Computed values

GaAlAsP in Pmc2₁, orthorhombic | MACE-MPA-0 (machine-learned potential) | cell volume (8 atoms) 177.7 Å³
NaCuHgGeSSe₃ in P1, triclinic | DFT-PBEsol | cell volume (8 atoms) 194.9 Å³ | volume per atom 24.37 Å³
Mn₅Co₄B₃ in Amm2, orthorhombic | DFT (r2SCAN) | cell volume (Z = 4) 493.9 Å³
GaGe₂Sb in Pmn2₁, orthorhombic | DFT (r2SCAN) | cell volume (Z = 2) 206.3 Å³ | volume per atom 25.79 Å³
TiAgAl₂ in I4̄m2, tetragonal | PBEsol+SOC | cell volume 127.6 Å³ | number of atoms in the cell 8
Hf₅NbPd₂ in I4/mmm, tetragonal | DFT (r2SCAN) | cell volume 310.3 Å³ | number of formula units Z 2
TiRu₂RhAl₂ in Cmmm, orthorhombic | vdW-DF3-opt2 | cell volume (12 atoms) 164.9 Å³
In₂NSb in P3m1, trigonal | DFT-PBEsol | cell volume (Z = 3) 264.7 Å³ | volume per atom 22.05 Å³
Li₂Mn₃Te₄ in I4̄2m, tetragonal | r²SCAN+rVV10 | cell volume (Z = 2) 507.1 Å³
Rb2MnSnI6 in R-3 | r²SCAN+U+rVV10 | cell volume (hexagonal axes) 1236 Å³ | number of formula units Z 3 | volume per atom 41.21 Å³
Y₅S₆ in C2/m, monoclinic | DFT (r2SCAN) | cell volume (Z = 2) 502.2 Å³
SnPt₂Se₆ in C2/m, monoclinic | rev-vdW-DF2 | cell volume 423.2 Å³ | number of atoms in the cell 18 | volume per atom 23.51 Å³
NaMnIO₆ in R3̄, rhombohedral | DFT (r2SCAN) | cell volume (hexagonal axes) 717.7 Å³ | number of atoms in the cell 54
La₂Y₂GePTe₂ in P2/m, monoclinic | optPBE-vdW | cell volume (Z = 1) 237.4 Å³ | volume per atom 29.67 Å³
Rb₂SrSe₂O₈ in R3̄m, rhombohedral | DFT-PBEsol | cell volume (hexagonal axes) 628.9 Å³ | number of formula units Z 3
Hg2STe in I-42d | Stillinger-Weber (force field) | cell volume 464.9 Å³ | number of atoms in the cell 16
VRe in Pm3̄m, cubic | DFT-PBEsol | cell volume 27.15 Å³ | number of formula units Z 1
Ca₃GeO in Imma, orthorhombic | DFT-PBEsol | cell volume 407.9 Å³ | number of atoms in the cell 20
Mo₄C₂SiGe in P6̄m2, hexagonal | PET-OMat-S (machine-learned potential) | cell volume 104.8 Å³ | number of formula units Z 1
ErNi₃P₂ in P6/mmm, hexagonal | DFT-PBE | cell volume 80.94 Å³ | number of atoms in the cell 6
Ni₄CuAuAl₁₀ in C2, monoclinic | DFT-PBEsol | cell volume (32 atoms) 434.2 Å³
In₄NAs₃ in P3m1, trigonal | DFT (r2SCAN) | cell volume 200.3 Å³ | number of atoms in the cell 8
Ca₂Pd₂Li in Immm, orthorhombic | r²SCAN+D3(BJ)-ATM | cell volume 210.6 Å³ | number of formula units Z 2
Hf2MoPtSi2 in Pmn21 | DFT (r2SCAN) | cell volume (12 atoms) 196.0 Å³